Simulation summary

| compound | symmetry | method | result |
|---|---|---|---|
| La3Ni2Pt7 | R-3m | r2SCAN meta-GGA | main component Vzz of the EFG tensor at Ni 1.55 ×10²¹ V/m²; EFG asymmetry parameter η at the Ni site 0.00; absolute value of the nuclear quadrupole coupling constant of nickel 6.08 MHz; highest NQR transition frequency for Ni 3.04 MHz |
| TlScSe4 | P4/nbm | r²SCAN+rVV10 | main component Vzz of the EFG tensor at Se 50.2 ×10²¹ V/m²; EFG asymmetry parameter η at the Se site 0.12 |
| Lu2ZnO4 | C2/m | r2SCAN meta-GGA | main component Vzz of the EFG tensor at Zn -15.0 ×10²¹ V/m²; EFG asymmetry parameter η at the Zn site 0.08; absolute value of the nuclear quadrupole coupling constant of zinc 44.2 MHz; highest NQR transition frequency for Zn 13.2 MHz |
| Ba3ZrAs3 | Cmce | r²SCAN+rVV10 | main component Vzz of the EFG tensor at Zr -6.08 ×10²¹ V/m²; EFG asymmetry parameter η at the Zr site 0.37; absolute value of the nuclear quadrupole coupling constant of zirconium 25.9 MHz; highest NQR transition frequency for Zr 7.57 MHz |
| Rb2NaRhH6 | P-3m1 | r2SCAN meta-GGA | main component Vzz of the EFG tensor at Rb 6.78 ×10²¹ V/m²; EFG asymmetry parameter η at the Rb site 0.00; absolute value of the nuclear quadrupole coupling constant of rubidium 21.9 MHz; highest NQR transition frequency for Rb 10.9 MHz; main component Vzz of the EFG tensor at Na -3.52 ×10²¹ V/m²; EFG asymmetry parameter η at the Na site 0.00 |
| Na5AcBr8 | I-4 | r²SCAN+rVV10 | main component Vzz of the EFG tensor at Ac 10.7 ×10²¹ V/m²; EFG asymmetry parameter η at the Ac site 0.00 |
| Hf4Ti2C3P3 | C2/c | r2SCAN meta-GGA | main component Vzz of the EFG tensor at Ti 0.51 ×10²¹ V/m²; EFG asymmetry parameter η at the Ti site 0.62; absolute value of the nuclear quadrupole coupling constant of titanium 3.03 MHz; highest NQR transition frequency for Ti 0.623 MHz |
| IrPdAl4 | C2/m | r2SCAN meta-GGA | main component Vzz of the EFG tensor at Pd 5.03 ×10²¹ V/m²; absolute value of the nuclear quadrupole coupling constant of palladium 80.3 MHz; highest NQR transition frequency for Pd 23.4 MHz |
| BaCuAl | P213 | r2SCAN meta-GGA | main component Vzz of the EFG tensor at Ba -4.44 ×10²¹ V/m²; EFG asymmetry parameter η at the Ba site 0.00; absolute value of the nuclear quadrupole coupling constant of barium 25.3 MHz; highest NQR transition frequency for Ba 12.7 MHz; main component Vzz of the EFG tensor at Cu 6.60 ×10²¹ V/m²; EFG asymmetry parameter η at the Cu site 0.00 |
| Fr2PbI2Cl2 | I4/mmm | r²SCAN+rVV10 | main component Vzz of the EFG tensor at Fr 1.14 ×10²¹ V/m²; EFG asymmetry parameter η at the Fr site 0.00; main component Vzz of the EFG tensor at Pb -16.1 ×10²¹ V/m²; EFG asymmetry parameter η at the Pb site 0.00; main component Vzz of the EFG tensor at I 16.3 ×10²¹ V/m²; EFG asymmetry parameter η at the I site 0.00 |
| C15H19IN2O4S2 | P1 | r²SCAN+rVV10 | main component Vzz of the EFG tensor at I 4.74 ×10²¹ V/m²; EFG asymmetry parameter η at the I site 0.66; absolute value of the nuclear quadrupole coupling constant of iodine 78.8 MHz; highest NQR transition frequency for I 22.1 MHz |
| V4GaAlN2 | P-6m2 | r2SCAN meta-GGA | main component Vzz of the EFG tensor at Ga -13.4 ×10²¹ V/m²; EFG asymmetry parameter η at the Ga site 0.07; absolute value of the nuclear quadrupole coupling constant of gallium 55.6 MHz; highest NQR transition frequency for Ga 27.8 MHz; main component Vzz of the EFG tensor at Al -3.67 ×10²¹ V/m²; EFG asymmetry parameter η at the Al site 0.08 |
| Al2SnTe | I-42d | r²SCAN+rVV10 | main component Vzz of the EFG tensor at Al -4.25 ×10²¹ V/m²; EFG asymmetry parameter η at the Al site 0.51; absolute value of the nuclear quadrupole coupling constant of aluminum 15.1 MHz; highest NQR transition frequency for Al 4.32 MHz; main component Vzz of the EFG tensor at Sn -0.78 ×10²¹ V/m²; EFG asymmetry parameter η at the Sn site 0.00 |
| MgNb2Ir2 | P4/mbm | r2SCAN meta-GGA | main component Vzz of the EFG tensor at Mg 0.71 ×10²¹ V/m²; EFG asymmetry parameter η at the Mg site 0.00; absolute value of the nuclear quadrupole coupling constant of magnesium 3.39 MHz; highest NQR transition frequency for Mg 1.02 MHz; main component Vzz of the EFG tensor at Nb 10.1 ×10²¹ V/m²; EFG asymmetry parameter η at the Nb site 0.39 |
| BaAg3Ga2 | P6/mmm | r2SCAN meta-GGA | main component Vzz of the EFG tensor at Ga -5.65 ×10²¹ V/m²; EFG asymmetry parameter η at the Ga site 0.00; absolute value of the nuclear quadrupole coupling constant of gallium 23.4 MHz; highest NQR transition frequency for Ga 11.7 MHz |
| CsRb3Ag2Sb2 | Pm | r²SCAN+rVV10 | main component Vzz of the EFG tensor at Cs -6.00 ×10²¹ V/m²; EFG asymmetry parameter η at the Cs site 0.05; absolute value of the nuclear quadrupole coupling constant of cesium 0.497 MHz; highest NQR transition frequency for Cs 0.107 MHz; main component Vzz of the EFG tensor at Ag -19.2 ×10²¹ V/m²; EFG asymmetry parameter η at the Ag site 0.06 |
| RbCuZrSe2S | Cmcm | r2SCAN meta-GGA | main component Vzz of the EFG tensor at Se 6.10 ×10²¹ V/m²; EFG asymmetry parameter η at the Se site 0.34; main component Vzz of the EFG tensor at S 2.69 ×10²¹ V/m²; EFG asymmetry parameter η at the S site 0.64; absolute value of the nuclear quadrupole coupling constant of sulfur 4.51 MHz; highest NQR transition frequency for S 2.41 MHz |
| Co2CrGa | P4/mmm | r2SCAN meta-GGA | main component Vzz of the EFG tensor at Co -2.47 ×10²¹ V/m²; EFG asymmetry parameter η at the Co site 0.00; absolute value of the nuclear quadrupole coupling constant of cobalt 25.1 MHz; highest NQR transition frequency for Co 5.39 MHz; main component Vzz of the EFG tensor at Cr 0.08 ×10²¹ V/m²; EFG asymmetry parameter η at the Cr site 0.00 |
| L12 DyAl3 | - | r2SCAN meta-GGA | main component Vzz of the EFG tensor at Dy 0.00 ×10²¹ V/m²; main component Vzz of the EFG tensor at Al 2.12 ×10²¹ V/m²; EFG asymmetry parameter η at the Al site 0.00; absolute value of the nuclear quadrupole coupling constant of aluminum 7.50 MHz; highest NQR transition frequency for Al 2.25 MHz |
| K2Au2ThSe4 | C2/m | r²SCAN+rVV10 | main component Vzz of the EFG tensor at K -0.47 ×10²¹ V/m²; EFG asymmetry parameter η at the K site 0.35; absolute value of the nuclear quadrupole coupling constant of potassium 0.686 MHz; highest NQR transition frequency for K 0.350 MHz; main component Vzz of the EFG tensor at Th 15.8 ×10²¹ V/m²; EFG asymmetry parameter η at the Th site 0.69 |
| TlCaLaCl6 | P-31c | r²SCAN+rVV10 | main component Vzz of the EFG tensor at La 3.64 ×10²¹ V/m²; EFG asymmetry parameter η at the La site 0.00; absolute value of the nuclear quadrupole coupling constant of lanthanum 18.1 MHz; highest NQR transition frequency for La 3.89 MHz; main component Vzz of the EFG tensor at Cl -2.95 ×10²¹ V/m²; EFG asymmetry parameter η at the Cl site 0.25 |
| Sc3WO7 | C2221 | r²SCAN+U | main component Vzz of the EFG tensor at W -20.3 ×10²¹ V/m²; EFG asymmetry parameter η at the W site 0.24 |
| BaRuZn2In | P4/mmm | r2SCAN meta-GGA | main component Vzz of the EFG tensor at Ba -0.90 ×10²¹ V/m²; EFG asymmetry parameter η at the Ba site 0.00; absolute value of the nuclear quadrupole coupling constant of barium 5.14 MHz; highest NQR transition frequency for Ba 2.57 MHz; main component Vzz of the EFG tensor at Zn -10.8 ×10²¹ V/m²; EFG asymmetry parameter η at the Zn site 0.02 |
| Ra2SrNpO6 | P21/c | r²SCAN+U | main component Vzz of the EFG tensor at Ra -13.8 ×10²¹ V/m²; EFG asymmetry parameter η at the Ra site 0.21; main component Vzz of the EFG tensor at Sr -1.50 ×10²¹ V/m²; EFG asymmetry parameter η at the Sr site 0.75; absolute value of the nuclear quadrupole coupling constant of strontium 11.0 MHz; highest NQR transition frequency for Sr 1.75 MHz |
| Cs8Sb2Po | Immm | r²SCAN+rVV10 | main component Vzz of the EFG tensor at Sb -5.38 ×10²¹ V/m²; EFG asymmetry parameter η at the Sb site 0.07; absolute value of the nuclear quadrupole coupling constant of antimony 70.7 MHz; highest NQR transition frequency for Sb 21.2 MHz; main component Vzz of the EFG tensor at Po 18.2 ×10²¹ V/m²; EFG asymmetry parameter η at the Po site 0.13 |
| AuScS2 | R-3m | r2SCAN meta-GGA | main component Vzz of the EFG tensor at Sc 0.28 ×10²¹ V/m²; EFG asymmetry parameter η at the Sc site 0.00; absolute value of the nuclear quadrupole coupling constant of scandium 1.48 MHz; highest NQR transition frequency for Sc 0.316 MHz; main component Vzz of the EFG tensor at S 7.14 ×10²¹ V/m²; EFG asymmetry parameter η at the S site 0.00 |
| La2Ru2Ga2B | C2/m | r2SCAN meta-GGA | main component Vzz of the EFG tensor at La 5.36 ×10²¹ V/m²; EFG asymmetry parameter η at the La site 0.23; absolute value of the nuclear quadrupole coupling constant of lanthanum 26.7 MHz; highest NQR transition frequency for La 5.69 MHz; main component Vzz of the EFG tensor at Ru 6.62 ×10²¹ V/m²; EFG asymmetry parameter η at the Ru site 0.28 |
| Ti4SnSbN2 | P-6m2 | r2SCAN meta-GGA | main component Vzz of the EFG tensor at Sn -28.6 ×10²¹ V/m²; EFG asymmetry parameter η at the Sn site 0.00; main component Vzz of the EFG tensor at Sb -21.1 ×10²¹ V/m²; EFG asymmetry parameter η at the Sb site 0.00; absolute value of the nuclear quadrupole coupling constant of antimony 277 MHz; highest NQR transition frequency for Sb 83.0 MHz |
| C13H14F3NO3 | P21 | r²SCAN+rVV10 | main component Vzz of the EFG tensor at N -7.56 ×10²¹ V/m²; EFG asymmetry parameter η at the N site 0.32; absolute value of the nuclear quadrupole coupling constant of nitrogen 3.74 MHz; highest NQR transition frequency for N 3.10 MHz |
| CaMgMo2O8 | I-4m2 | r2SCAN meta-GGA | main component Vzz of the EFG tensor at Ca 5.18 ×10²¹ V/m²; EFG asymmetry parameter η at the Ca site 0.00; absolute value of the nuclear quadrupole coupling constant of calcium 5.11 MHz; highest NQR transition frequency for Ca 1.09 MHz; main component Vzz of the EFG tensor at Mg 1.46 ×10²¹ V/m²; EFG asymmetry parameter η at the Mg site 0.00 |
| SrWON2 | Pmc21 | r2SCAN meta-GGA | main component Vzz of the EFG tensor at O 3.66 ×10²¹ V/m²; EFG asymmetry parameter η at the O site 0.40; absolute value of the nuclear quadrupole coupling constant of oxygen 2.26 MHz; highest NQR transition frequency for O 0.660 MHz |
| CoCN2 | P63/mmc | r2SCAN meta-GGA | main component Vzz of the EFG tensor at N 1.54 ×10²¹ V/m²; EFG asymmetry parameter η at the N site 0.00; absolute value of the nuclear quadrupole coupling constant of nitrogen 0.759 MHz; highest NQR transition frequency for N 0.570 MHz |